DFT results

HSE06 gives NiCu15 in P-6m2, hexagonal a conventional cell volume of 190.6 Å³ and a number of atoms in the cell of 16.
r2SCAN predicts that Sr2CaMg3 in P4/mmm, tetragonal has a conventional cell volume of 210.4 Å³ and a number of atoms in the cell of 6.
r2SCAN predicts that LaCu2AsP in Cmmm, orthorhombic has a conventional cell volume of 357.6 Å³, a number of formula units Z of 4 and a volume per atom of 17.88 Å³.
LDA gives Sn2GeSi9 in P3m1 a conventional cell volume of 259.7 Å³ and a number of formula units Z of 1.
optB86b-vdW gives CaSrGaSi in Amm2, orthorhombic a conventional cell volume (Z = 2) of 214.3 Å³ and a volume per atom of 26.78 Å³.
r2SCAN gives Zr12Au4C9Bi6 in P31m a conventional cell volume of 579.4 Å³ and a number of atoms in the cell of 31.
r2SCAN+rVV10 predicts that Na2Tl3Br5 in C2/m, monoclinic has a conventional cell volume (Z = 2) of 628.6 Å³.
r2SCAN gives LiLaSe2 in P-3m1, trigonal a conventional cell volume (4 atoms) of 106.3 Å³.
r2SCAN+rVV10 gives InC in Immm, orthorhombic a conventional cell volume of 149.3 Å³ and a number of formula units Z of 4.
HSE06+D3 gives InBr3 in C2/m, monoclinic a conventional cell volume (Z = 4) of 523.7 Å³.
r2SCAN+rVV10 predicts that RbAuC4 in R-3m, rhombohedral has a conventional cell volume (hexagonal axes, Z = 6) of 639.0 Å³.
PBE predicts that K6ZnS4 in P63mc has a conventional cell volume of 653.1 Å³ and a number of formula units Z of 2.